DFT results

Compound  Symmetry  System  Theory  Result
B3AsP2  Cmc21  (010) surface  r2SCAN meta-GGA  surface formation energy 1.46 J/m²
tetragonal Ba2Pb4HfO8  I4/mmm, tetragonal  under an applied pressure of 9 GPa  HSE06 hybrid DFT  unit cell dimension a 7.157 Å; length of lattice vector c 10.15 Å; D_calc 9.003 g/cm3; mean nearest-neighbour distance 2.327 Å; min. O–1NN distance 2.080 Å; maximum distance from O to its first-shell neighbors 2.538 Å